## Ta2CrRu (P4/mmm)
HISS results
conventional cell volume: 59.83 Å³
number of atoms in the cell: 4
volume per atom: 14.96 Å³

## CdSiAsP (I212121)
hybrid DFT (HSE06) results
conventional cell volume: 361.0 Å³
number of atoms in the cell: 16
volume per atom: 22.56 Å³

## TiMo2ReS8 (P-6m2)
DFT (LDA) results
unit cell volume: 203.6 Å³
number of formula units Z: 1

## NiSnF6 (R-3, no. 148)
DFT (r2SCAN) results
cell volume V (hexagonal axes, Z = 3): 308.7 Å³

## In2Ti9N8 (R-3m, no. 166)
DFT (PBEsol) results
unit cell volume (hexagonal axes): 624.1 Å³
number of formula units Z: 3

## La2PbSnO6 (R-3, no. 148)
PET-MAD-S 1.6 (machine-learned potential) results
unit-cell volume (hexagonal axes, 30 atoms): 480.0 Å³

## HfTiMo4 (F-43m)
DFT (r2SCAN) results
unit cell volume (24 atoms): 417.1 Å³
volume per atom: 17.38 Å³

## Ba3Be2Si2O9 (C2)
DFT (r2SCAN) results
unit cell volume (Z = 2): 464.3 Å³

## Ti6N (Cmmm, no. 65)
WC results
unit-cell volume (Z = 2): 206.9 Å³

## NaBaAgSnS4 (I-4)
SCAN+rVV10 results
unit cell volume: 403.7 Å³
number of atoms in the cell: 16
volume per atom: 25.23 Å³

## SrCaLaBiO6 (Pc, no. 7)
hybrid DFT (HSE06) results
volume of the unit cell: 304.6 Å³
number of formula units Z: 2

## GaSnO2 (P21/c, no. 14)
r2SCAN+rVV10 results
volume of the conventional unit cell: 938.9 Å³
number of atoms in the cell: 64
volume per atom: 14.67 Å³